DFT results

According to HSE06+D3, monoclinic C3H5ClN2O [#14] has a cell volume of 506.4 Å³ and a number of atoms in the cell of 48.

At the DFT-r2SCAN level, monoclinic Sr3Ir4Zn2 [#12] shows a unit cell volume (Z = 2) of 405.7 Å³ and a volume per atom of 22.54 Å³.

According to r²SCAN+rVV10, Pt2BrCl [R3m] has a unit cell volume (hexagonal axes, 12 atoms) of 249.1 Å³.

At the rev-vdW-DF2 level, rhombohedral Pb2Se3 [#167] shows a volume of the unit cell (hexagonal axes) of 935.9 Å³ and a number of atoms in the cell of 30.

According to HSEsol, monoclinic zirconium(IV) oxide has a unit cell volume (12 atoms) of 137.5 Å³.

According to DFT-PBEsol, Y6Rh5Pd [Cmmm] has a unit cell volume of 469.9 Å³ and a number of formula units Z of 2.

At the PET-OMat-S (machine-learned potential) level, 2-manganese tetraphosphide shows a unit cell volume of 145.3 Å³ and a number of atoms in the cell of 10.

According to DFT-r2SCAN, hexagonal barium difluoride has a cell volume (Z = 2) of 100.9 Å³ and a volume per atom of 16.81 Å³.

At the DFT-r2SCAN level, hexagonal CaLaNi4Ge2 [#187] shows a unit cell volume (8 atoms) of 141.8 Å³ and a volume per atom of 17.72 Å³.

According to rVV10, triclinic AuGaTe2 [#1] has a unit-cell volume of 116.4 Å³ and a number of atoms in the cell of 4.

At the r²SCAN+U level, triclinic PrMnGeO5 [#2] shows a volume of the conventional unit cell (Z = 2) of 200.8 Å³.

According to EAM (force field), orthorhombic ZrTiNi4 [#65] (remark: doubtful: it relaxed to a cell whose proportions differ from the given one's by over 8%) has a cell volume of 160.1 Å³, a number of formula units Z of 2 and a volume per atom of 13.34 Å³.